Calculated properties

We ran r2SCAN, quasi-harmonic to first order, at constant pressure, with the electrons' part, if any on Ac3Au3Sb4 (actinium gold antimonide) (I-43d, #220) and found that its heat capacity at constant pressure at 300 K (r2SCAN) is 252 J/(mol K).